## BaPtAs₂ in Cmcm, #63
r2SCAN results
energy above the ground-state hull: 27 meV atom⁻¹
cohesive energy: 4.33 eV atom⁻¹
total DOS at the Fermi energy: 0.32 per eV per atom
band-structure Sommerfeld coefficient γ_band: 2.96 mJ/(mol K²)
density ρ: 8.52 g/cm³
spin-orbit-corrected formation energy per atom: -0.957 eV atom⁻¹

## Ti8Al4CN3 in P-3m1
r2SCAN results
energy above the ground-state hull: 3 meV atom⁻¹
cohesive energy: 5.78 eV atom⁻¹
total DOS at the Fermi energy: 0.45 per eV per atom
band-structure Sommerfeld coefficient γ_band: 17.0 mJ/(mol K²)
density ρ: 4.27 g/cm³

## NiV3S6 in P-1
r2SCAN results
energy above the ground-state hull: 36 meV atom⁻¹
cohesive energy: 4.65 eV atom⁻¹
total DOS at the Fermi energy: 0.47 per eV per atom
band-structure Sommerfeld coefficient γ_band: 11.0 mJ/(mol K²)
density ρ: 4.02 g/cm³

## Mg₂NiRuSb₂ in Ibam, #72
r2SCAN results
energy above the ground-state hull: 53 meV atom⁻¹
cohesive energy: 3.59 eV atom⁻¹
total DOS at the Fermi energy: 0.46 per eV per atom
band-structure Sommerfeld coefficient γ_band: 6.48 mJ/(mol K²)
density ρ: 6.62 g/cm³
spin-orbit-corrected formation energy per atom: -0.346 eV atom⁻¹

## Mg₃Ga₂Sn₂ in C2/m, #12
r2SCAN results
energy above the ground-state hull: 90 meV atom⁻¹
cohesive energy: 2.56 eV atom⁻¹
total DOS at the Fermi energy: 0.29 per eV per atom
band-structure Sommerfeld coefficient γ_band: 4.76 mJ/(mol K²)
density ρ: 4.60 g/cm³
spin-orbit-corrected formation energy per atom: -0.089 eV atom⁻¹

## Sc₅CrRu₆ in Immm, #71
r2SCAN results
energy above the ground-state hull: 26 meV atom⁻¹
cohesive energy: 5.56 eV atom⁻¹
total DOS at the Fermi energy: 0.60 per eV per atom
band-structure Sommerfeld coefficient γ_band: 17.0 mJ/(mol K²)
density ρ: 7.79 g/cm³

## Sc₃Cu₂ in P4/mbm, #127
r2SCAN results
energy above the ground-state hull: 68 meV atom⁻¹
cohesive energy: 4.14 eV atom⁻¹
total DOS at the Fermi energy: 0.98 per eV per atom
band-structure Sommerfeld coefficient γ_band: 11.60 mJ/(mol K²)
density ρ: 4.59 g/cm³

## ZrFe10B3 in Fm-3m
r2SCAN results
energy above the ground-state hull: 154 meV atom⁻¹
cohesive energy: 5.19 eV atom⁻¹
total DOS at the Fermi energy: 0.66 per eV per atom
band-structure Sommerfeld coefficient γ_band: 22.0 mJ/(mol K²)
density ρ: 7.19 g/cm³

## Hf3VS8 in C2/m
r²SCAN+rVV10 results
energy above the ground-state hull: 67 meV atom⁻¹
cohesive energy: 5.69 eV atom⁻¹
total DOS at the Fermi energy: 0.07 per eV per atom
band-structure Sommerfeld coefficient γ_band: 2.0 mJ/(mol K²)
density ρ: 5.34 g/cm³
spin-orbit-corrected formation energy per atom: -1.555 eV atom⁻¹

## Nb₂Pd₉Pt in P4/mmm, #123
r2SCAN results
energy above the ground-state hull: 63 meV atom⁻¹
cohesive energy: 4.95 eV atom⁻¹
total DOS at the Fermi energy: 0.34 per eV per atom
band-structure Sommerfeld coefficient γ_band: 9.5 mJ/(mol K²)
density ρ: 12.18 g/cm³
spin-orbit-corrected formation energy per atom: -0.329 eV atom⁻¹

## LaIr₄In₆ in I4̄2m, #121
r2SCAN results
energy above the ground-state hull: 34 meV atom⁻¹
cohesive energy: 4.65 eV atom⁻¹
total DOS at the Fermi energy: 0.58 per eV per atom
band-structure Sommerfeld coefficient γ_band: 15.2 mJ/(mol K²)
density ρ: 10.99 g/cm³
spin-orbit-corrected formation energy per atom: -0.388 eV atom⁻¹

## Rh₂ZnAl in P4/mmm, #123
r2SCAN results
energy above the ground-state hull: 0.0 meV atom⁻¹
cohesive energy: 4.85 eV atom⁻¹
total DOS at the Fermi energy: 0.26 per eV per atom
band-structure Sommerfeld coefficient γ_band: 2.44 mJ/(mol K²)
density ρ: 9.37 g/cm³

## Cs₃CrCl₇ in P2₁/c, #14
r²SCAN+U+rVV10 results
energy above the ground-state hull: 71 meV atom⁻¹
total DOS at the Fermi energy: 0.53 per eV per atom
band-structure Sommerfeld coefficient γ_band: 13.6 mJ/(mol K²)
density ρ: 3.44 g/cm³

## Ca₅Pt₂In in I4/mcm, #140
r2SCAN results
energy above the ground-state hull: 0.0 meV atom⁻¹
cohesive energy: 3.81 eV atom⁻¹
total DOS at the Fermi energy: 0.29 per eV per atom
band-structure Sommerfeld coefficient γ_band: 5.36 mJ/(mol K²)
density ρ: 5.28 g/cm³
spin-orbit-corrected formation energy per atom: -0.764 eV atom⁻¹

## PtCu5 in C2/m
r2SCAN results
energy above the ground-state hull: 10 meV atom⁻¹
cohesive energy: 4.29 eV atom⁻¹
total DOS at the Fermi energy: 0.30 per eV per atom
band-structure Sommerfeld coefficient γ_band: 4.26 mJ/(mol K²)
density ρ: 11.65 g/cm³
spin-orbit-corrected formation energy per atom: -0.094 eV atom⁻¹

## ordered Pd₃In₀.₇₅Al₀.₂₅ in P4/mmm, #123
r2SCAN results
energy above the ground-state hull: 36 meV atom⁻¹
cohesive energy: 4.25 eV atom⁻¹
total DOS at the Fermi energy: 0.71 per eV per atom
band-structure Sommerfeld coefficient γ_band: 6.68 mJ/(mol K²)
density ρ: 10.95 g/cm³

## La8IrPt2 in C2/m
r2SCAN results
energy above the ground-state hull: 42 meV atom⁻¹
cohesive energy: 5.20 eV atom⁻¹
total DOS at the Fermi energy: 0.91 per eV per atom
band-structure Sommerfeld coefficient γ_band: 23.5 mJ/(mol K²)
density ρ: 7.75 g/cm³
spin-orbit-corrected formation energy per atom: -0.647 eV atom⁻¹

## KNaMnS3 in Cmcm
r²SCAN+rVV10 results
energy above the ground-state hull: 112 meV atom⁻¹
cohesive energy: 3.49 eV atom⁻¹
total DOS at the Fermi energy: 0.16 per eV per atom
band-structure Sommerfeld coefficient γ_band: 2.34 mJ/(mol K²)
density ρ: 2.45 g/cm³

## Pd₇Ag in Fm3̄m, #225
r2SCAN results
energy above the ground-state hull: 3 meV atom⁻¹
cohesive energy: 3.96 eV atom⁻¹
total DOS at the Fermi energy: 1.14 per eV per atom
band-structure Sommerfeld coefficient γ_band: 21.44 mJ/(mol K²)
density ρ: 11.63 g/cm³

## CaAu2In2 in Pnma
r2SCAN results
energy above the ground-state hull: 10 meV atom⁻¹
cohesive energy: 3.34 eV atom⁻¹
total DOS at the Fermi energy: 0.36 per eV per atom
band-structure Sommerfeld coefficient γ_band: 4.25 mJ/(mol K²)
density ρ: 9.36 g/cm³
spin-orbit-corrected formation energy per atom: -0.604 eV atom⁻¹

## In₃Te in I4/mmm, #139
r²SCAN+rVV10 results
energy above the ground-state hull: 137 meV atom⁻¹
cohesive energy: 2.69 eV atom⁻¹
total DOS at the Fermi energy: 0.32 per eV per atom
band-structure Sommerfeld coefficient γ_band: 2.96 mJ/(mol K²)
density ρ: 6.87 g/cm³
spin-orbit-corrected formation energy per atom: -0.078 eV atom⁻¹

## Nb₆RhIr in Pm3̄, #200
r2SCAN results
energy above the ground-state hull: 0.0 meV atom⁻¹
cohesive energy: 6.80 eV atom⁻¹
total DOS at the Fermi energy: 0.55 per eV per atom
band-structure Sommerfeld coefficient γ_band: 10.40 mJ/(mol K²)
density ρ: 10.37 g/cm³
spin-orbit-corrected formation energy per atom: -0.407 eV atom⁻¹

## CrAu8Al2 in C2/m
r2SCAN results
energy above the ground-state hull: 27 meV atom⁻¹
cohesive energy: 3.65 eV atom⁻¹
total DOS at the Fermi energy: 0.29 per eV per atom
band-structure Sommerfeld coefficient γ_band: 7.6 mJ/(mol K²)
density ρ: 15.11 g/cm³
spin-orbit-corrected formation energy per atom: -0.203 eV atom⁻¹

## La₃PtSi₃ in Imm2, #44
r2SCAN results
energy above the ground-state hull: 37 meV atom⁻¹
cohesive energy: 5.47 eV atom⁻¹
total DOS at the Fermi energy: 0.58 per eV per atom
band-structure Sommerfeld coefficient γ_band: 9.59 mJ/(mol K²)
density ρ: 6.74 g/cm³
spin-orbit-corrected formation energy per atom: -0.967 eV atom⁻¹